## C₁₆H₁₈AuCl₂NO₂ in P1̄
r2SCAN+rVV10 results
occupation n_2p per N atom: 3.6
occupied N 2p band centre relative to the VBM: -5.10 eV
occupation n_1s per H atom: 0.7
occupied H 1s band centre relative to the VBM: -5.63 eV
occupation n_5d per Au atom: 9.1
occupied Au 5d band centre relative to the VBM: -3.30 eV

## Ti₆GaSb in Pm3̄
r2SCAN results
occupation n_3d per Ti atom: 3.0
Ti 3d-band center vs. EF (occupied states): -1.28 eV
occupation n_4s per Ga atom: 1.2
Ga 4s-band center vs. EF (occupied states): -6.93 eV
occupation n_4p per Ga atom: 2.9
Ga 4p-band center vs. EF (occupied states): -2.36 eV